ZrGeTe in P4/nmm, No. 129 was studied in PET-OMAD-S (machine-learned potential), where its C44 equals 66.24 GPa, its isotropic Poisson ratio (VRH) equals 0.247, its longitudinal sound velocity v_l (polycrystalline) equals 4.726 km/s, its polycrystalline transverse sound velocity equals 2.739 km/s and its Debye temperature from elastic wave velocities equals 327.6 K.
Within MACE-MPA-0 (machine-learned potential), Mg2WAu3 in P4/mmm, No. 123 is found to have a C44 of 70.32 GPa, an isotropic Poisson ratio (VRH) of 0.339, a longitudinal sound velocity v_l (polycrystalline) of 3.687 km/s, a polycrystalline transverse sound velocity of 1.819 km/s and a Debye temperature from elastic wave velocities of 236.2 K.
Within PET-OMAD-S (machine-learned potential), CaMgS2 in P4/mmm, No. 123 is found to have a C44 of 37.18 GPa, an isotropic Poisson ratio (VRH) of 0.229, a longitudinal sound velocity v_l (polycrystalline) of 6.874 km/s, a polycrystalline transverse sound velocity of 4.077 km/s and a Debye temperature from elastic wave velocities of 494.6 K.
Y3IrNi2Al3 in P-62m, No. 189 was studied in PET-OMat-S (machine-learned potential), where its C44 equals 45.99 GPa, its isotropic Poisson ratio (VRH) equals 0.387, its longitudinal sound velocity v_l (polycrystalline) equals 4.413 km/s, its polycrystalline transverse sound velocity equals 1.897 km/s and its Debye temperature from elastic wave velocities equals 240.4 K.
Hf4NiGa in P4/mcc, No. 124 was studied in SevenNet-0 (machine-learned potential), where its C44 equals 28.66 GPa, its isotropic Poisson ratio (VRH) equals 0.396, its longitudinal sound velocity v_l (polycrystalline) equals 3.535 km/s, its polycrystalline transverse sound velocity equals 1.466 km/s and its Debye temperature from elastic wave velocities equals 185.2 K.
Within PBEsol, NaTlSe2 in R3m, No. 160 is found to have a C44 of 10.80 GPa, an isotropic Poisson ratio (VRH) of 0.334, a longitudinal sound velocity v_l (polycrystalline) of 2.962 km/s, a polycrystalline transverse sound velocity of 1.478 km/s and a Debye temperature from elastic wave velocities of 168.0 K.
Mg5La2Sc in I4/mmm, No. 139 was studied in MACE-MPA-0 (machine-learned potential), where its C44 equals 34.23 GPa, its isotropic Poisson ratio (VRH) equals 0.283, its longitudinal sound velocity v_l (polycrystalline) equals 4.168 km/s, its polycrystalline transverse sound velocity equals 2.292 km/s and its Debye temperature from elastic wave velocities equals 253.8 K.
Within PET-MAD-S 1.6 (machine-learned potential), In4GeP2S in I-42m is found to have a C44 of 31.76 GPa, an isotropic Poisson ratio (VRH) of 0.322, a longitudinal sound velocity v_l (polycrystalline) of 4.258 km/s, a polycrystalline transverse sound velocity of 2.183 km/s and a Debye temperature from elastic wave velocities of 243.7 K.